VFeCoGa in F-43m
functional: r²SCAN
total magnetic moment per formula unit: 0.00 μB